Au1 Ir1 S2 (R3̄m), uniaxial [0001] strain of -1% | RS-DDH | calculated band gap: 1.72 eV
Ag₂CdI₄ (silver tetraiodocadmate) (I4̄2m) | r²SCAN and r²SCAN+rVV10 (remark: signs depend on the cell's orientation) | r41 (ionic): 3.39 pm/V | r63 (ionic): 3.04 pm/V
Mg1 O6 Ru2 (Pbcn) | r²SCAN+rVV10 | calculated density: 5.63 g cm⁻³ | formation energy ΔEcp relative to the most competing phases: 38 meV/atom | atomisation energy per atom: 5.12 eV/atom
Mg2Al4Si5O18 (P1) | DFT-r2SCAN | effective mass of electrons (5° from the normal to the a–c plane): 0.52 m_e | electron effective mass perpendicular to that direction: 0.51 m_e